Computed values

When Nb3Mn2Co7 in R-3m is calculated with DFT (r2SCAN), the cell volume V (hexagonal axes) is 468.7 Å³, the number of formula units Z is 3 and the volume per atom is 13.02 Å³.